DFT (PBEsol) run on Ag3AuCu2Sn2 (Amm2) finished: cell volume = 270.9 Å³, number of atoms in the cell = 16
DFT (r2SCAN) run on YTlSe2 (No. 166) finished: volume of the unit cell (hexagonal axes, Z = 9) = 1054 Å³, volume per atom = 29.28 Å³